Simulation summary

Q: What does G0W0+BSE give for ordered Sn0.5Si0.5O2 (#65) (-3% biaxial strain in the (001) plane)?
A: The refractive index at 589 nm including excitonic effects is 1.871.

Q: What does HSE06+BSE give for 10H-carborundum (#156)?
A: The refractive index at 589 nm including excitonic effects is 2.639.
Experiment gives SiC (wurtzite, P63mc) a refractive index of 2.648 (at 589.5 nm).

Q: What does HSE06+BSE give for rocksalt magnesium telluride?
A: The refractive index at 589 nm including excitonic effects is 3.418.

Q: What does HSE06+BSE give for ordered Sr0.5Ca0.5F2 (#129) (2 + 2 superlattice)?
A: The refractive index at 589 nm including excitonic effects is 1.554.

Q: What does HSE06+BSE give for ordered Mg0.5Zn0.5O (#59) (+1.5% biaxial strain in the (100) plane)?
A: The refractive index at 589 nm including excitonic effects is 1.986.

Q: What does G0W0+BSE give for SnZrBa2O6 (#123)?
A: The refractive index at 589 nm including excitonic effects is 2.164.

Q: What does G0W0+BSE give for zincblende aluminium nitride (-1% uniaxial strain along [110])?
A: The refractive index at 589 nm including excitonic effects is 2.195.
When unstrained AlN (wurtzite, P63mc) is measured, the refractive index is 2.15 (300 K, infrared).

Q: What does HSE06+BSE give for ordered Mg0.25Cd0.25Zn0.5S (#111) (-2% biaxial strain in the (001) plane)?
A: The refractive index at 589 nm including excitonic effects is 2.566.

Q: What does HSE06+BSE give for ordered Sc0.25Ga0.5Al0.25N (#111) (-2.4% biaxial strain in the (100) plane)?
A: The refractive index at 589 nm including excitonic effects is 2.536.